Simulation summary

triclinic tungsten trioxide(1 0 0) slab, terminated by half a layer of O over O and W, from the bulk band edges by HSE -> surface electron affinity 5.91 eV [measured: WO3 (P21/c): surface electron affinity 6.4 eV]